Computed values

At the r²SCAN+U shifted to the HSE06 gap level, the sodium chromium chloride Na$_2$CrCl$_6$ [P2$_1$/c] shows a long-wavelength refractive index of 2.33, a high-frequency relative permittivity of 5.42, a real part of the complex refractive index at 589 nm of 1.11, a long-wavelength refractive-index anisotropy of 0.411, a Δn at 589 nm of 0.501 and a direct absorption onset at α = 1 μm⁻¹ of 1.28 eV. At the r²SCAN+U level, the lithium chromium tantalum oxide Li$_4$CrTaO$_6$ [C2] shows a net magnetic moment μ of 0.00 Bohr magnetons per atom. According to r²SCAN, the Ba-Mg-Ag compound BaMg$_4$Ag$_2$ [P4$_2$/mnm] has an unscreened free-carrier plasma energy ħω_p of 4.48 eV, a smallest principal value of unscreened ħω_p of 4.15 eV, a lowest-energy plasmon of 9.04 eV, a localized surface plasmon resonance quality factor −ε$_1$/ε$_2$ at 633 nm of 0.68, an absorptance averaged over the solar spectrum in the opaque limit of 27 % and a daylight transmittance of a 10 nm film of 24 %. At the r²SCAN level, Ca2Pd2Pt4P [I4/mmm] shows a D(E$_F$) of 0.48 per eV per atom. According to r²SCAN, Fe2Ni9Au [P4/mmm] has a logarithmic volume derivative of the magnetic moment of 0.47 and a bulk modulus B of 207 GPa. At the GGA-PBEsol level, LaOF [P4/nmm] shows a frequency of the lowest Γ-point optical mode (negative values denote imaginary frequencies) of 81.39 cm^-1. According to r²SCAN, the barium carbide Ba$_2$C [P4/mmm] has an E$_{form}$ of -0.04 eV atom⁻¹. According to r²SCAN with HSE06 band edges, largely disordered AuZr on amorphous HfO2 with 4.5 O/nm² between them (remark: a learned potential made the glass; doubtful) has a hole Schottky barrier of 4.204 eV.